Simulation summary

Within PBEsol+DMFT at 600 K, Ba2Mn2O5 (Imma, orthorhombic) is found to have a percentage of magnetic-ion-derived states at the poorer edge of the DMFT gap Eg, reported as 0 if Eg is zero or set by a wide band of 0.00 % and a DMFT average long-lived local moment per Mn atom of 3.86 Bohr magnetons.
Within DFT (r2SCAN), FeGa3Hf3 (C2/m, monoclinic) is found to have a DOS at EF with SOC of 0.44 per eV per atom.
Within HSE06 with spin–orbit coupling, electrons in ZrPdSn (F-43m) is found to have a peak thermoelectric power factor per relaxation time at 300 K of 13 ×10¹⁰ W/(m K² s), a peak thermoelectric power factor per relaxation time at 600 K of 34 ×10¹⁰ W/(m K² s) and a peak thermoelectric power factor per relaxation time at 900 K of 59 ×10¹⁰ W/(m K² s).
ordered In1.5Ga0.5O3 (R3, rhombohedral) was studied in hybrid DFT (HSE06), where its calculated VBM–CBM gap equals 3.05 eV.
Ta3W13 (Amm2, orthorhombic) (at 5 GPa) was studied in DFT (r2SCAN), where its electronic DOS in a window of about ±0.4 eV centered on the Fermi energy equals 0.361 states/eV per atom.
Ga7La2Mg12 (P-3, trigonal) was studied in DFT (r2SCAN), where its calculated VBM–CBM gap equals 0.00 eV.
CrF6Hf (I4/mmm, tetragonal) (spins alternating (001) planes) was studied in hybrid DFT (HSE06) (remark: doubtful: it includes the strain energy of another functional's geometry), where its energy relative to the FM-initialized state equals -4.59 meV per Cr atom.
Within PBEsol on HSE06 bands with spin–orbit coupling, AlSiP (P3m1) (-3% uniaxial strain along [0001]) (remark: doubtful) is found to have a Tr(μh)/3 at T = 300 K of 463.8 cm² V⁻¹ s⁻¹, a hole mobility along the stress direction at 300 K of 1041 cm² V⁻¹ s⁻¹ and an average μh normal to the stress axis at 300 K of 175.3 cm² V⁻¹ s⁻¹.
amorphous SnInZnOx (Sn:In:Zn = 49:29:22) was studied in r2SCAN with HSE06's shift (remark: a learned potential made the glass), where its refractive index n at λ = 633 nm equals 2.083.
the P-4m2 InGaP2(112) [zincblende (110)]/P-4m2 Si3Ge(112) [diamond structure (110)] interface was studied in r2SCAN+rVV10, where its work of separation per unit area equals 2.56 J/m^2, its d_min (film–substrate) equals 2.26 angstrom and its interface dipole (ID) equals -0.222 eV.
Within r2SCAN+rVV10 shifted to the HSE06 gap, Bi2GeS4 (R-3m) is found to have a long-wavelength limit of the optical refractive index n∞ of 3.87, a high-frequency dielectric constant of 15.0, a n at 589 nm of 5.16, a birefringence Δn at long wavelengths of 0.219, a birefringence at 589 nm of 0.818 and an absorption threshold for vertical transitions at α = 1 μm⁻¹ of 1.67 eV.
Within r2SCAN+rVV10, rock-salt lanthanum antimonide (Fm-3m, cubic) is found to have a magnetization M of 0.00 Bohr magnetons per atom.
Within HSE06+D3, MgCd2ZnTe4 (I-4) is found to have a calculated smallest direct band-gap energy Eg,dir of 2.28 eV, a calculated E_gap with SO coupling of 1.98 eV, a ρ_calc of 5.44 g/cm³ and a decomposition energy (negative if stable) of 22 meV/atom.
Cu vacancy in KCuZrS3 (Cmcm) was studied in r2SCAN with HSE06 band edges, where its (−/0) level relative to the valence band maximum equals 0.01 eV and its (−/0) level's depth below the conduction band minimum equals 1.48 eV.
Within r2SCAN+U, O24P6TiW3 (P1, triclinic) is found to have a shear modulus of 37.2 GPa, a Young's modulus of 90.1 GPa, a Poisson's ratio of 0.21, a ρ_calc of 4.14 g/cm³, an incompressibility K of 50.7 GPa and an elastic anisotropy index Aᵁ of 2.7.
Within r2SCAN+rVV10, amorphous hafnium zirconium oxynitride (Hf0.87Zr0.13O1.825N0.117) (remark: a learned potential made the glass) is found to have a mean Born effective charge of hafnium of 4.98 e, a mean Born effective charge of nitrogen of -3.08 e, a mean Born effective charge of oxygen of -2.55 e and a mean Born effective charge of zirconium of 5.14 e.
Electrons in ordered Hg0.5Cd0.5S (Pmn21, orthorhombic) was studied in r2SCAN with spin–orbit coupling (remark: The undoped crystal's own electrons and holes change the coefficient by 10 μV/K or more up to 10¹⁸ per cm³ at 900 K, and the second set's often at heavier doping and lower temperature too. Those values hang on the gap, and on giving electrons and holes the same relaxation time. r2SCAN usually makes a gap too narrow. HSE06 gives these bands a gap of 1.25 eV), where its absolute Seebeck coefficient S(T = 300 K) at doping level N = 1e+18 cm⁻³ equals -196 μV/K and its absolute Seebeck coefficient S(T = 300 K) at doping level N = 1e+19 cm⁻³ equals -65 μV/K.
Within r2SCAN with HSE06 band edges, the Zr(i) defect in FO4PZr (C2/c, monoclinic) (in the growth that favours it most) (remark: further charges may be stable) is found to have a formation energy (charge +4, Fermi level at VBM) of -9.38 eV, a formation energy (charge +3, Fermi level at VBM) of -6.28 eV, a formation energy (charge +2, Fermi level at VBM) of -2.82 eV, a formation energy (charge +1, Fermi level at VBM) of 1.90 eV and a formation energy (charge 0, Fermi level at VBM) of 7.49 eV.
Within r2SCAN+rVV10, the P-3m1 MgBe2N2(0001)/I-42d CuGaS2(101) interface is found to have a work of separation per unit area of 0.617 J/m^2, a d_min (film–substrate) of 2.00 angstrom and an interface dipole (ID) of -0.790 eV.
Within the RPA on formation and cohesion (on r2SCAN's orbitals), Ni2SbTe (P-6m2, hexagonal) is found to have a RPA atomization energy per atom of 3.60 eV per atom and a random-phase-approximation (RPA) formation energy of -0.23 eV per atom.
Within DFT (r2SCAN), Ca3Ga2Pd7 (R-3m, rhombohedral) is found to have a L* value of 81, an a* coordinate in CIELAB color space of 0.00, a b* (CIELAB color) of 5 and a colour coordinate C* (CIELAB) of 5.
Within DFT (r2SCAN), Bi2O12PdSe4 (P21/c, monoclinic) is found to have a 6s-projected electron count per Bi site in the occupied bands of 1.9, a barycentre of the filled part of the Bi 6s band referenced to the valence band edge Ev of -8.52 eV, a 6p-projected electron count per Bi site in the occupied bands of 1.2, a barycentre of the filled part of the Bi 6p band referenced to the valence band edge Ev of -4.47 eV, a 4d-projected electron count per Pd site in the occupied bands of 8.6 and a barycentre of the filled part of the Pd 4d band referenced to the valence band edge Ev of -1.33 eV.
Within DFT (r2SCAN), perovskite potassium magnesium hydride is found to have a bulk/shear modulus ratio of 1.07, a longitudinal elastic wave velocity (vl) of 6.96 km/s, a speed of sound (transverse waves) of 4.49 km/s, a Debye velocity of 4.93 km/s, a θD of 628 K and a κL,min of 1.6 W/(m K).
PtTe (R-3m) was studied in SCAN+rVV10, where its electronic DOS in a window of about ±0.2 eV centered on the Fermi energy equals 0.413 states/eV per atom and its average Fermi velocity equals 8.681 10⁵ m/s.
In4La5Zn (P4/mmm, tetragonal) was studied in DFT (r2SCAN), where its 5d-projected electron count per La site in the occupied bands equals 2.3, its centroid of the occupied La 5d PDOS (EF = 0) equals -1.62 eV, its 4f-projected electron count per La site in the occupied bands equals 0.1, its centroid of the occupied La 4f PDOS (EF = 0) equals -0.91 eV, its 3d-projected electron count per Zn site in the occupied bands equals 9.9 and its centroid of the occupied Zn 3d PDOS (EF = 0) equals -7.11 eV.
ordered In0.8Ga0.2P0.6As0.4 (R3m, rhombohedral) (-1.5% uniaxial strain along [11-20]) was studied in hybrid DFT (HSE06), where its calculated VBM–CBM gap equals 0.66 eV.
interfacial Be occupying the Ga site at the Au(001)/GaAs(001) contact (1.56×10¹⁴ per cm²) was studied in hybrid DFT (HSE06) (remark: a nearly equal site gives another shift; a coarse k-mesh; an idealized interface; the same calculation in r2SCAN failed its lab check on Si and Ge), where its ΔΦBn (doped − undoped) equals 0.35 eV.
TaTiC (Cm) was studied in DFT-PBEsol, where its frequency of the lowest Γ-point optical mode (negative values denote imaginary frequencies) equals 92.61 1/cm, its electron-phonon coupling strength λ equals 0.489 and its electronic mean free path at T = 300 K equals 2.203 nm.
La3BiO7 (Cmcm) was studied in strained cells' levels (r2SCAN, without spin-orbit coupling), where its deformation potential constant for holes equals 2.0 eV.
AcCl8Sn2Tl (P-1, triclinic) was studied in r2SCAN+rVV10, where its shortest Sn–Cl bond length equals 2.54 angstrom, its shortest Ac–Cl bond length equals 2.88 angstrom and its shortest Tl–Cl bond length equals 3.17 angstrom.
Within SevenNet-0 (machine-learned potential), AgIn2LiSe4 (Fmm2, orthorhombic) is found to have an energy relative to the ordered I-4 structure of -0.049 meV/atom.
Within DFT-PBEsol, rubidium hydrosulfide (P21/m, monoclinic) (-1.5% biaxial strain in the (010) plane) is found to have a frequency of the lowest Γ-point optical mode (negative values denote imaginary frequencies) of 28.63 1/cm, an average high-frequency dielectric constant of 2.943 and a directionally averaged long-wavelength refractive index of 1.716.